According to N12, TiHfMg2O6 (#146) has a unit cell volume (hexagonal axes) of 628.2 Å³ and a number of atoms in the cell of 60.

According to r2SCAN, CuCsCl2 (#63) has a unit cell volume of 432.8 Å³, a number of atoms in the cell of 16 and a volume per atom of 27.05 Å³.

At the PBEsol level, SnSiO4 (#150) shows a unit cell volume of 234.4 Å³ and a number of formula units Z of 2.

At the PET-OMat-S (machine-learned potential) level, IrZr6TeSe (#190) shows a unit cell volume of 380.0 Å³ and a number of formula units Z of 2.

According to r2SCAN, KMg3AlSi3O12H2 (#1) has a unit cell volume of 249.7 Å³ and a number of formula units Z of 1.

At the HSE06 level, MgKH3 (#221) shows a unit cell volume (5 atoms) of 64.00 Å³.

At the HSE06 level, WPt3 (Pm-3n) shows a unit cell volume of 123.8 Å³ and a number of formula units Z of 2.

At the r2SCAN+D3(BJ) level, GeSiBi2Cl2 (Pmm2) shows a unit cell volume of 183.6 Å³ and a number of atoms in the cell of 6.

At the r2SCAN level, LiAt (#216) shows a unit cell volume (8 atoms) of 291.3 Å³.

At the PET-OMat-S (machine-learned potential) level, TiAs (P63/mmc) shows a unit cell volume of 139.6 Å³ and a number of formula units Z of 4.

According to PBEsol, Zn2RhMn (#123) has a unit cell volume (Z = 1) of 53.35 Å³.

According to r2SCAN, Ti2V3C4 (C2/m) has a unit cell volume of 184.7 Å³ and a number of atoms in the cell of 18.

According to r2SCAN, AuLaCaGe (#216) has a unit cell volume (16 atoms) of 406.7 Å³.

At the r2SCAN+rVV10 level, RhAg2SiSe5 (#11) shows a unit cell volume of 826.2 Å³ and a number of atoms in the cell of 36.

According to MEAM (force field), NiCoFeMn (#25) has a unit cell volume (4 atoms) of 45.97 Å³.

At the HSE06 level, Tl4SSe (#2) (remark: doubtful: it relaxed to a cell whose proportions differ from the given one's by over 8%) shows a unit cell volume (6 atoms) of 205.4 Å³.

According to Stillinger-Weber (force field), Zn2Hg2CdSe5 (#160) has a unit cell volume (hexagonal axes) of 1543 Å³ and a number of formula units Z of 6.

At the optB88-vdW level, MoTaS3Te (#156) shows a unit cell volume of 126.0 Å³ and a number of atoms in the cell of 6.

At the PET-MAD-S 1.6 (machine-learned potential) level, InCuTe2 (#123) shows a unit cell volume of 101.6 Å³ and a number of formula units Z of 1.

According to r2SCAN+rVV10, HgS3 (C2) has a unit cell volume (Z = 2) of 188.7 Å³.

According to PBEsol, Al2B2PAs3 (#8) has a unit cell volume (Z = 2) of 276.7 Å³.

At the r2SCAN level, Ga6InAs7 (#160) shows a unit cell volume (hexagonal axes, 42 atoms) of 989.1 Å³ and a volume per atom of 23.55 Å³.

According to r2SCAN, Os3LaSi2 (#191) has a unit cell volume (Z = 1) of 101.2 Å³ and a volume per atom of 16.86 Å³.

According to r2SCAN, InAl2Cu9 (#71) has a unit cell volume (Z = 2) of 304.0 Å³.

At the r2SCAN level, Pb2SnTiO6 (Fm-3m) shows a unit cell volume (Z = 4) of 511.2 Å³ and a volume per atom of 12.78 Å³.

At the r2SCAN level, Th3Pb2O8 (#139) shows a unit cell volume (26 atoms) of 433.4 Å³ and a volume per atom of 16.67 Å³.

According to rVV10, PtSnS4 (#164) has a unit cell volume (Z = 1) of 128.0 Å³.

According to HSE06, Zn2Mg2S2TeSe (#6) has a unit cell volume (8 atoms) of 195.0 Å³.

At the PBE level, ZnMgO2 (#8) shows a unit cell volume of 237.7 Å³ and a number of atoms in the cell of 24.

According to r2SCAN+rVV10, RuIn31Te16Se32 (#8) has a unit cell volume of 5362 Å³ and a number of atoms in the cell of 160.

At the EAM (force field) level, Fe3Pt2Co3 (#166) shows a unit cell volume (hexagonal axes, Z = 3) of 277.9 Å³ and a volume per atom of 11.58 Å³.

At the PBE level, B20 CoSi shows a unit cell volume of 86.89 Å³ and a number of formula units Z of 4.